First-principles data

At the PBEsol level, tetragonal InNi2Sn3 (space group P-4m2, #115) shows a volume of the unit cell (Z = 1) of 117.1 Å³. At the PBEsol level, tetragonal Cr3V2 (space group I4/mmm, #139) shows a volume of the unit cell (10 atoms) of 117.4 Å³ and a volume per atom of 11.74 Å³.